DFT results

Task: estimate the DFT (PBE) result for Sr2YBiO6 (space group P21/c).
Answer: net magnetic moment per formula unit 0.00 μB

Task: estimate the r2SCAN meta-GGA result for Na2HfO3 (space group C2/m).
Answer: net magnetic moment per formula unit 0.00 μB